{"formula": "Sc4RuCo", "sg": "P4/mmm", "xc": "LDA", "remark": "doubtful: it includes the strain energy of another functional's geometry", "formation energy [eV/atom]": -0.35}
{"formula": "orthorhombic Ti2TaMoSi4", "sg": "Pmm2", "xc": "PET-OMat-S (machine-learned potential)", "formation energy [eV/atom]": -0.37}
{"formula": "rhombohedral Mg3CdO4", "sg": "R-3m", "xc": "r2SCAN", "formation energy [eV/atom]": -2.55}
{"formula": "cubic Mn3Al2Si3O12", "sg": "Ia-3d", "measured": "formation enthalpy -5686.9 kJ/mol (spessartine, 298 K)", "xc": "RPBE", "formation energy [eV/atom]": -2.25}
{"formula": "tetragonal Zr2BiO2", "sg": "I4/mmm", "xc": "r2SCAN", "formation energy [eV/atom]": -2.41}
{"formula": "orthorhombic Ni2InSn2", "sg": "Pmmn", "xc": "r2SCAN", "formation energy [eV/atom]": -0.11}
{"formula": "tetragonal FrK2Ga9", "sg": "I-4m2", "xc": "r2SCAN", "formation energy [eV/atom]": -0.20}
{"formula": "tetragonal SrRuGa3", "sg": "I4mm", "xc": "PBEsol", "formation energy [eV/atom]": -0.31}
{"formula": "orthorhombic Zr4ZnGa10Al", "sg": "Pmm2", "xc": "r2SCAN+rVV10", "formation energy [eV/atom]": -0.53}
{"formula": "orthorhombic Ni2CuIn5", "sg": "Imm2", "xc": "SevenNet-l3i5 (machine-learned potential)", "formation energy [eV/atom]": 0.00}
{"formula": "hexagonal CaZr2Zn6", "sg": "P6/mmm", "xc": "r2SCAN", "formation energy [eV/atom]": -0.30}
{"formula": "orthorhombic BaCdAl2Si", "sg": "Imm2", "xc": "SCAN+rVV10", "remark": "doubtful: it includes the strain energy of another functional's geometry", "formation energy [eV/atom]": -0.30}
{"formula": "monoclinic Ti8C4O3", "sg": "C2/m", "xc": "r2SCAN", "formation energy [eV/atom]": -1.72}
{"formula": "hexagonal SrNiCu4", "sg": "P-6m2", "xc": "RPA@r2SCAN", "formation energy [eV/atom]": -0.07}
{"formula": "orthorhombic Sc2ZrNi4Ge4", "sg": "Immm", "xc": "r2SCAN", "formation energy [eV/atom]": -0.76}
{"formula": "orthorhombic Pd4In3Sb", "sg": "Cmmm", "xc": "PET-OMat-S (machine-learned potential)", "formation energy [eV/atom]": -0.29}
{"formula": "rhombohedral MgZnSe2", "sg": "R3m", "xc": "PET-OMat-S (machine-learned potential)", "formation energy [eV/atom]": -0.97}
{"formula": "triclinic AlPO2Se2", "sg": "P1", "xc": "MACE-MPA-0 (machine-learned potential)", "formation energy [eV/atom]": -1.46}
{"formula": "BaSr19", "sg": "P4/mmm", "xc": "r2SCAN", "formation energy [eV/atom]": 0.00}
{"formula": "hexagonal NaSrI3", "sg": "P-6", "xc": "r2SCAN+rVV10", "formation energy [eV/atom]": -1.65}
{"formula": "monoclinic Rb2Li2USe4", "sg": "C2/m", "xc": "r2SCAN+rVV10", "formation energy [eV/atom]": -1.55}
{"formula": "orthorhombic Ti2Ir3RhSn2", "sg": "C222", "xc": "PET-MAD-S 1.6 (machine-learned potential)", "formation energy [eV/atom]": -0.69}
{"formula": "YNbSn", "sg": "P4/nmm", "xc": "r2SCAN", "formation energy [eV/atom]": -0.55}
{"formula": "Sc2Pd2Ag", "sg": "P4/mbm", "xc": "r2SCAN", "formation energy [eV/atom]": -0.70}